DFT results

We ran HSE06 on a native oxygen interstitial (O(i)) in praseodymium oxybromide [P4/nmm, No. 129] (remark: 4f levels left out) and found that its transition level above valence band (+1/0) is 0.03 eV, its transition level below conduction band (+1/0) is 5.50 eV, its transition level above valence band (0/-1) is 2.92 eV, its transition level below conduction band (0/-1) is 2.61 eV, its transition level above valence band (-1/-2) is 3.06 eV and its transition level below conduction band (-1/-2) is 2.46 eV.
When Al16 La2 Ni9 [Immm, No. 71] is calculated with r2SCAN, the electrons per atom (filled shells, La 5d) is 2.4, the band centre from the Fermi level (filled shells, La 5d) is -2.42 eV, the electrons per atom (filled shells, La 4f) is 0.2, the band centre from the Fermi level (filled shells, La 4f) is -1.69 eV, the electrons per atom (filled shells, Ni 3d) is 8.9 and the band centre from the Fermi level (filled shells, Ni 3d) is -2.28 eV.